DFT results

We ran rev-vdW-DF2 on antimony selenobromide (No. 156) and found that its volume of the conventional unit cell is 89.33 Å³ and its number of atoms in the cell is 3.
We ran rigid-ion Morse (force field) on GeSn3O8 (No. 47) and found that its volume of the conventional unit cell is 135.8 Å³ and its number of formula units Z is 1.
When InBAsSb (No. 25) is calculated with PET-OMat-S (machine-learned potential), the volume of the conventional unit cell is 93.39 Å³, the number of formula units Z is 1 and the volume per atom is 23.35 Å³.
When GeGa2Se2Te2 (I-4m2) is calculated with PET-OMat-S (machine-learned potential), the volume of the conventional unit cell is 361.4 Å³ and the number of formula units Z is 2.
When ScGeTe3 (No. 11) is calculated with r2SCANh, the volume of the conventional unit cell is 307.6 Å³, the number of formula units Z is 2 and the volume per atom is 30.76 Å³.
When Cr3InN4 (No. 221) is calculated with DFT-LDA (remark: not the ground state), the volume of the conventional unit cell is 75.84 Å³, the number of atoms in the cell is 8 and the volume per atom is 9.481 Å³.
We ran DFT (r2SCAN) on Na5(HPO4)(PO4) (Pmn21) and found that its volume of the conventional unit cell (Z = 2) is 423.0 Å³ and its volume per atom is 13.22 Å³.
We ran PET-MAD-S 1.6 (machine-learned potential) on MoRh6Ga (P4/mmm) and found that its volume of the conventional unit cell is 110.9 Å³, its number of formula units Z is 1 and its volume per atom is 13.87 Å³.